Calculated properties

Compound	Space group	Theory	Remark	Result
rhombohedral As1 In2 Sb1	R-3m, no. 166	MACE-MPA-0 (machine-learned potential)	-	volume of the conventional unit cell (hexagonal axes, 12 atoms) 312.6 Å³
tetragonal Ag2 Ge1 Mg1 S4	P-42m, no. 111	DFT-LDA	-	cell volume (8 atoms) 168.1 Å³
trigonal Al1 Cu2 Ga1 O4	P-3m1, no. 164	GGA-PBEsol	-	volume of the conventional unit cell 83.46 Å³; number of formula units Z 1; volume per atom 10.43 Å³
rhombohedral AlF3	-	GGA-PBEsol	-	unit cell volume (hexagonal axes, 24 atoms) 264.9 Å³
monoclinic Br1 Cl1 Cs1	C2/m, no. 12	PET-MAD-S 1.6 (machine-learned potential)	-	volume of the conventional unit cell (12 atoms) 500.2 Å³; volume per atom 41.68 Å³
monoclinic Pd1 Sb1	P21/m, no. 11	r²SCAN	-	volume of the unit cell (4 atoms) 79.48 Å³
orthorhombic Gd2 N4 Np1	Pbam, no. 55	r²SCAN	-	unit cell volume 201.6 Å³; number of formula units Z 2; volume per atom 14.40 Å³
Tl3BiI4Br2	C2	r2SCAN+rVV10	-	conventional cell volume 848.0 Å³; number of atoms in the cell 20
tetragonal Ag1 H3 Hf1 Zr1	P4/nmm, no. 129	r²SCAN	-	volume of the unit cell (12 atoms) 136.4 Å³
tetragonal Cu4 Nb1	I4/m, no. 87	PET-OMat-S (machine-learned potential)	-	conventional cell volume (Z = 2) 132.1 Å³
In4TeS3	Pm	PET-MAD-S 1.6 (machine-learned potential)	-	unit cell volume (8 atoms) 215.4 Å³
cubic Cs2 F6 Li1 Tl1	Fm-3m, no. 225	GGA-PBEsol	-	cell volume V 666.8 Å³; number of atoms in the cell 40
tetragonal C1 Ca1	P4/mmm, no. 123	r²SCAN	-	volume of the conventional unit cell (Z = 2) 86.56 Å³; volume per atom 21.64 Å³
tetragonal Pb3 Se2 Sn2 Te3	I4mm, no. 107	GGA-PBE	-	cell volume 653.1 Å³; number of atoms in the cell 20; volume per atom 32.66 Å³
orthorhombic O4 Si1 Ti1	Pmn21, no. 31	SCAN	-	unit cell volume (12 atoms) 108.9 Å³
scheelite CaWO4	-	PET-MAD-S 1.6 (machine-learned potential)	-	cell volume 312.7 Å³; number of formula units Z 4
tetragonal Ca1 Cu2 Si2	I4/mmm, no. 139	r²SCAN	-	volume of the unit cell (Z = 2) 160.4 Å³; volume per atom 16.04 Å³
tetragonal Fr1 O6 Ta1 U1	P4122, no. 91	r²SCAN	-	unit cell volume (Z = 4) 633.6 Å³; volume per atom 17.60 Å³
hexagonal Hf1 K2 O9 Si3	P63/m, no. 176	r²SCAN	-	volume of the unit cell 422.1 Å³; number of formula units Z 2
CsCdP	P63/mmc	r²SCAN	-	cell volume V (6 atoms) 196.9 Å³
monoclinic Mg1 Na2 S1 Se3 Sn1	Cm, no. 8	DFT-LDA	-	unit cell volume (16 atoms) 446.1 Å³
trigonal S	P3221, no. 154	DFT-LDA	doubtful: it relaxed to a cell whose proportions differ from the given one's by over 8%	volume of the conventional unit cell (3 atoms) 62.23 Å³
zinc-blende GaAs	F-43m	PBEsol+D3	-	unit cell volume (Z = 4) 182.9 Å³
Nb8Ni3Pt	C2/m	HISS+SOC	-	unit cell volume (24 atoms) 373.8 Å³
ZnF2	I-42d	r²SCAN	-	unit cell volume 281.8 Å³; number of atoms in the cell 12
monoclinic Ca1 Li3 N3 V1	C2/m, no. 12	r2SCAN+rVV10	-	conventional cell volume (32 atoms) 342.4 Å³
triclinic As1 Cs1 Si1 Te1	P-1, no. 2	r²SCAN	-	cell volume V 298.7 Å³; number of atoms in the cell 8
AlIn3N2P2	Cm	PET-OMat-S (machine-learned potential)	-	unit cell volume 612.5 Å³; number of formula units Z 4; volume per atom 19.14 Å³
AcSCl	F-43m	r2SCAN+D4	-	volume of the conventional unit cell 348.3 Å³; number of atoms in the cell 12
monoclinic Cl4 Cr1 V1	P2/m, no. 10	r2SCAN+U	-	unit cell volume (Z = 1) 131.5 Å³; volume per atom 21.91 Å³
monoclinic Br2 H4 O2 Sr1	C2/m, no. 12	GGA-PBEsol	-	unit cell volume (18 atoms) 373.7 Å³; volume per atom 20.76 Å³
tetragonal Ca1 In2 Zn4	I4/mmm, no. 139	GGA-PBEsol	-	cell volume (14 atoms) 279.6 Å³